Computed values

Task: estimate the r2SCAN result for scheelite-type LuVO4 [I41/a].
Answer: direction-averaged coefficient of linear thermal expansion (CLTE) at 300 K 6.7 ppm/K, average linear thermal expansion coefficient between 300 and 1000 K 7.8 ppm/K, mean linear CTE at 300 K (full QHA) 6.9 ppm/K, Gruneisen constant at 300 K 1.20, thermal pressure slope αV·KT at 300 K 3.2 MPa/K and ZPE-induced relative change in equilibrium volume 0.60 % of volume
In experiments on LuVO4 (zircon, I41/amd), the linear thermal expansion coefficient is 6.34 10⁻⁶/K (298 to 1273 K, average over axes, high-temperature XRD).

Q: What does r2SCAN give for alpha-Sn [Fd-3m]?
A: The direction-averaged coefficient of linear thermal expansion (CLTE) at 300 K is 6.3 ppm/K, the average linear thermal expansion coefficient between 300 and 1000 K is 6.6 ppm/K, the mean linear CTE at 300 K (full QHA) is 6.5 ppm/K, the electronic part of the thermal expansion is 0.1 ppm/K, the Gruneisen constant at 300 K is 0.70 and the thermal pressure slope αV·KT at 300 K is 0.79 MPa/K.
Measurements on it find a linear thermal expansion coefficient of 5.3 10⁻⁶/K (α). Measurements on Sn (I41/amd) find a Grüneisen parameter of 2.01 (298 K).

Task: estimate the r2SCAN result for Th3P4-type Hf3N4.
Answer: direction-averaged coefficient of linear thermal expansion (CLTE) at 300 K 9.9 ppm/K, average linear thermal expansion coefficient between 300 and 1000 K 11.1 ppm/K, mean linear CTE at 300 K (full QHA) 11.0 ppm/K, Gruneisen constant at 300 K 2.13, thermal pressure slope αV·KT at 300 K 6.2 MPa/K and ZPE-induced relative change in equilibrium volume 0.63 % of volume

Q: What does r2SCAN give for LaRu2Al2B [P4/mmm]?
A: The direction-averaged coefficient of linear thermal expansion (CLTE) at 300 K is 7.3 ppm/K, the average linear thermal expansion coefficient between 300 and 1000 K is 8.1 ppm/K, the mean linear CTE at 300 K (full QHA) is 7.5 ppm/K, the electronic part of the thermal expansion is 0.1 ppm/K, the Gruneisen constant at 300 K is 1.35 and the thermal pressure slope αV·KT at 300 K is 2.9 MPa/K.